Simulation summary

Fd-3m Gd2Ti2O7(110) on Fm-3m ZrO2(110) | r2SCAN+rVV10 | work of separation 1.83 J/m² | shortest distance across 1.88 Å | interface dipole -0.148 eV
ZrP$_{2}$S$_{6}$ (P4$_{2}$/m), S 2p core electrons, reference: 2H-TaS2, in space group 194 | r²SCAN | binding energy from the valence band top 161.10 eV | binding energy shift 0.29 eV | initial state part of the shift -0.44 eV | screening part of the shift 0.73 eV
As$_{2}$Te$_{2}$S (R$\bar{3}$m) | r2SCAN+SOC (remark: The undoped crystal's own electrons and holes change the coefficient by 10 μV/K or more up to 10¹⁸ per cm³ at 600 K and up to 10¹⁹ at 900 K, and the second set's often at heavier doping and lower temperature too. Those values hang on the gap, and on giving electrons and holes the same relaxation time. r2SCAN usually makes a gap too narrow. HSE06 gives these bands a gap of 0.81 eV) | undoped conductivity over relaxation time (600 K) 0.025 ×10¹⁸ per Ω m s | undoped conductivity over relaxation time (900 K) 0.35 ×10¹⁸ per Ω m s
MgAsP (I2$_{1}$2$_{1}$2$_{1}$), (1,1) superlattice | r²SCAN | mean electron effective mass 0.20 electron masses
FeNiPd (C2/m) | HSE06 | calculated band gap 0.00 eV
strontium lutetium oxide (Pnma) | r²SCAN | highest phonon frequency 624 cm-1 | highest longitudinal phonon frequency at gamma 624 cm-1 | mean phonon frequency 284 cm-1 | Debye temperature of the mean phonon frequency 545 K | widest phonon gap 21 cm-1 | zero point energy 52.9 meV/atom
Tb$_{2}$C$_{2}$Te (C2/c) | r²SCAN | shear modulus 39 GPa | Young's modulus 100 GPa
Y2HfN3 (C2/m) | HSE06 | volume 13.3 Å³ per atom